Calculated properties

We ran r2SCAN on W2Ir3Ga in P4/mmm and found that its occupation n_4p per Ga atom is 2.3 and its DOS-weighted average of E − E_F over occupied Ga 4p states is -5.38 eV. When ordered Hf0.5Ti0.5N in I41/amd is calculated with r2SCAN, the occupation n_5d per Hf atom is 2.3, the DOS-weighted average of E − E_F over occupied Hf 5d states is -5.12 eV, the occupation n_3d per Ti atom is 2.5, the DOS-weighted average of E − E_F over occupied Ti 3d states is -3.53 eV, the occupation n_2p per N atom is 4.2 and the DOS-weighted average of E − E_F over occupied N 2p states is -5.64 eV. We ran r2SCAN+rVV10 on Ca4Sb2Te in I-42d and found that its occupation n_5p per Te atom is 5.3 and its barycentre of the filled part of the Te 5p band referenced to the valence band edge E_v is -2.93 eV. We ran r2SCAN on Li3Ce2PaS6 in C2/m and found that its occupation n_5d per Ce atom is 1.8, its occupation n_4f per Ce atom is 1.3, its DOS-weighted average of E − E_F over occupied Ce 4f states is -0.86 eV, its occupation n_6d per Pa atom is 2.4, its occupation n_5f per Pa atom is 1.9 and its DOS-weighted average of E − E_F over occupied Pa 5f states is -1.56 eV. We ran r2SCAN on CeCrOSe2 in C2/m and found that its occupation n_2p per O atom is 4.8, its DOS-weighted average of E − E_F over occupied O 2p states is -4.75 eV, its occupation n_4p per Se atom is 4.6 and its DOS-weighted average of E − E_F over occupied Se 4p states is -3.33 eV. We ran r2SCAN+rVV10 on PtI3 in C2/c and found that its occupation n_5d per Pt atom is 8.7, its barycentre of the filled part of the Pt 5d band referenced to the valence band edge E_v is -3.27 eV, its occupation n_5p per I atom is 5.1 and its barycentre of the filled part of the I 5p band referenced to the valence band edge E_v is -2.51 eV. When Al2Ge2O7 in C2/m is calculated with r2SCAN, the occupation n_2p per O atom is 5.1 and the barycentre of the filled part of the O 2p band referenced to the valence band edge E_v is -2.56 eV. When Ba2CaCeGd2Cu2Ti2O14 in P4mm is calculated with r2SCAN+U, the occupation n_5p per Ba atom is 5.9, the barycentre of the filled part of the Ba 5p band referenced to the valence band edge E_v is -11.51 eV, the occupation n_5d per Ce atom is 1.4, the barycentre of the filled part of the Ce 5d band referenced to the valence band edge E_v is -3.81 eV, the occupation n_4f per Ce atom is 0.9 and the barycentre of the filled part of the Ce 4f band referenced to the valence band edge E_v is -2.27 eV. We ran r2SCAN+rVV10 on C10H16N2O8Pd in P1 and found that its occupation n_2p per N atom is 4.0, its barycentre of the filled part of the N 2p band referenced to the valence band edge E_v is -5.86 eV, its occupation n_1s per H atom is 0.6, its barycentre of the filled part of the H 1s band referenced to the valence band edge E_v is -5.91 eV, its occupation n_4d per Pd atom is 8.7 and its barycentre of the filled part of the Pd 4d band referenced to the valence band edge E_v is -1.34 eV. We ran r2SCAN+U on La2NiRuO6 in R-3 and found that its occupation n_4d per Ru atom is 5.9, its barycentre of the filled part of the Ru 4d band referenced to the valence band edge E_v is -3.89 eV, its occupation n_2p per O atom is 4.9 and its barycentre of the filled part of the O 2p band referenced to the valence band edge E_v is -4.00 eV. We ran r2SCAN on Y6SbS4 in Cmcm and found that its occupation n_4d per Y atom is 2.2, its occupation n_5s per Sb atom is 1.5, its DOS-weighted average of E − E_F over occupied Sb 5s states is -9.98 eV, its occupation n_5p per Sb atom is 3.8, its DOS-weighted average of E − E_F over occupied Sb 5p states is -3.21 eV and its occupation n_3p per S atom is 4.6. When BaCu4SeS2 in P4/mmm is calculated with r2SCAN, the occupation n_3p per S atom is 5.2 and the barycentre of the filled part of the S 3p band referenced to the valence band edge E_v is -4.67 eV. We ran r2SCAN on MnSc2Se4 in C2/m and found that its occupation n_3d per Mn atom is 5.3, its barycentre of the filled part of the Mn 3d band referenced to the valence band edge E_v is -3.10 eV, its occupation n_3d per Sc atom is 1.6, its occupation n_4p per Se atom is 4.8 and its barycentre of the filled part of the Se 4p band referenced to the valence band edge E_v is -2.58 eV. We ran r2SCAN on La2Sn in I4/mmm and found that its occupation n_5p per Sn atom is 2.8 and its DOS-weighted average of E − E_F over occupied Sn 5p states is -1.81 eV. We ran r2SCAN+rVV10 on Fr2NpS3 in C2/c and found that its occupation n_6d per Np atom is 2.5, its occupation n_5f per Np atom is 3.9, its barycentre of the filled part of the Np 5f band referenced to the valence band edge E_v is -1.13 eV, its occupation n_3p per S atom is 4.7 and its barycentre of the filled part of the S 3p band referenced to the valence band edge E_v is -2.02 eV. When Hf3CuAl3Si2 in P-62m is calculated with r2SCAN, the occupation n_5d per Hf atom is 3.3, the DOS-weighted average of E − E_F over occupied Hf 5d states is -2.78 eV, the occupation n_3d per Cu atom is 9.6, the DOS-weighted average of E − E_F over occupied Cu 3d states is -4.55 eV, the occupation n_3p per Al atom is 2.3 and the DOS-weighted average of E − E_F over occupied Al 3p states is -4.29 eV. We ran r2SCAN on CoZn in Pmma and found that its occupation n_3d per Co atom is 7.9, its DOS-weighted average of E − E_F over occupied Co 3d states is -2.67 eV, its occupation n_3d per Zn atom is 10 and its DOS-weighted average of E − E_F over occupied Zn 3d states is -7.80 eV. When Y2Ag2Sn3 in Cmcm is calculated with r2SCAN, the occupation n_5p per Sn atom is 3.1 and the DOS-weighted average of E − E_F over occupied Sn 5p states is -3.12 eV. We ran r2SCAN on Sc4CuGaO in Cmcm and found that its occupation n_3d per Sc atom is 1.8, its DOS-weighted average of E − E_F over occupied Sc 3d states is -1.99 eV, its occupation n_3d per Cu atom is 9.7, its DOS-weighted average of E − E_F over occupied Cu 3d states is -3.50 eV, its occupation n_4s per Ga atom is 1.3 and its DOS-weighted average of E − E_F over occupied Ga 4s states is -6.73 eV. We ran r2SCAN on IrAgZn2 in Fm-3m and found that its occupation n_5d per Ir atom is 8.6, its DOS-weighted average of E − E_F over occupied Ir 5d states is -2.33 eV, its occupation n_4d per Ag atom is 9.8, its DOS-weighted average of E − E_F over occupied Ag 4d states is -5.49 eV, its occupation n_3d per Zn atom is 10 and its DOS-weighted average of E − E_F over occupied Zn 3d states is -7.49 eV. When LaPt2AlSi in P4/nmm is calculated with r2SCAN, the occupation n_3p per Al atom is 2.2, the DOS-weighted average of E − E_F over occupied Al 3p states is -3.26 eV, the occupation n_3p per Si atom is 2.8 and the DOS-weighted average of E − E_F over occupied Si 3p states is -4.01 eV. When BaSrSn2Sb in Imm2 is calculated with r2SCAN+rVV10, the occupation n_5s per Sb atom is 1.8, the DOS-weighted average of E − E_F over occupied Sb 5s states is -8.89 eV, the occupation n_5p per Sb atom is 4.3 and the DOS-weighted average of E − E_F over occupied Sb 5p states is -1.89 eV. We ran r2SCAN on La2NiAu3Ge4 in P-4m2 and found that its occupation n_5d per Au atom is 9.5, its DOS-weighted average of E − E_F over occupied Au 5d states is -5.57 eV, its occupation n_4s per Ge atom is 1.5, its DOS-weighted average of E − E_F over occupied Ge 4s states is -8.73 eV, its occupation n_4p per Ge atom is 3.0 and its DOS-weighted average of E − E_F over occupied Ge 4p states is -3.44 eV. We ran r2SCAN on Ni2IrPt in R-3m and found that its occupation n_3d per Ni atom is 8.7, its DOS-weighted average of E − E_F over occupied Ni 3d states is -2.16 eV, its occupation n_5d per Ir atom is 8.0, its DOS-weighted average of E − E_F over occupied Ir 5d states is -3.73 eV, its occupation n_5d per Pt atom is 9.0 and its DOS-weighted average of E − E_F over occupied Pt 5d states is -3.96 eV. When Ruddlesden–Popper Na2Eu2Ti3O10 is calculated with r2SCAN, the occupation n_2p per O atom is 4.9 and the DOS-weighted average of E − E_F over occupied O 2p states is -2.50 eV. We ran r2SCAN on PbC4O4 in I41/amd and found that its occupation n_2p per O atom is 4.7 and its barycentre of the filled part of the O 2p band referenced to the valence band edge E_v is -3.30 eV. We ran r2SCAN+rVV10 on Er(OH)2Cl in P21/m and found that its occupation n_5d per Er atom is 1.2, its barycentre of the filled part of the Er 5d band referenced to the valence band edge E_v is -2.98 eV, its occupation n_2p per O atom is 4.9, its barycentre of the filled part of the O 2p band referenced to the valence band edge E_v is -2.94 eV, its occupation n_1s per H atom is 0.3 and its barycentre of the filled part of the H 1s band referenced to the valence band edge E_v is -5.65 eV. We ran r2SCAN on Bi6MgO4(AsO4)4 in P-1 and found that its occupation n_6s per Bi atom is 1.8, its barycentre of the filled part of the Bi 6s band referenced to the valence band edge E_v is -7.79 eV, its occupation n_6p per Bi atom is 1.3, its barycentre of the filled part of the Bi 6p band referenced to the valence band edge E_v is -3.42 eV, its occupation n_4s per As atom is 0.5 and its barycentre of the filled part of the As 4s band referenced to the valence band edge E_v is -8.40 eV. When Ca5PdIn4 in P4/mmm is calculated with r2SCAN, the occupation n_4d per Pd atom is 9.7, the DOS-weighted average of E − E_F over occupied Pd 4d states is -2.65 eV, the occupation n_5s per In atom is 1.6, the DOS-weighted average of E − E_F over occupied In 5s states is -5.29 eV, the occupation n_5p per In atom is 2.7 and the DOS-weighted average of E − E_F over occupied In 5p states is -1.59 eV. When NiAuTe2 in R-3m is calculated with r2SCAN+rVV10, the occupation n_3d per Ni atom is 8.8, the DOS-weighted average of E − E_F over occupied Ni 3d states is -2.69 eV, the occupation n_5d per Au atom is 9.7, the DOS-weighted average of E − E_F over occupied Au 5d states is -3.66 eV, the occupation n_5s per Te atom is 1.8 and the DOS-weighted average of E − E_F over occupied Te 5s states is -11.98 eV. We ran r2SCAN+rVV10 on RbInSnBr6 in P312 and found that its occupation n_4p per Rb atom is 6.0, its barycentre of the filled part of the Rb 4p band referenced to the valence band edge E_v is -9.98 eV, its occupation n_5s per In atom is 0.9, its barycentre of the filled part of the In 5s band referenced to the valence band edge E_v is -6.38 eV, its occupation n_5p per In atom is 1.5 and its occupation n_5s per Sn atom is 2.0. We ran r2SCAN on SrAl4O7 in Pmn21 and found that its occupation n_3p per Al atom is 0.7, its barycentre of the filled part of the Al 3p band referenced to the valence band edge E_v is -2.96 eV, its occupation n_2p per O atom is 5.2 and its barycentre of the filled part of the O 2p band referenced to the valence band edge E_v is -1.98 eV.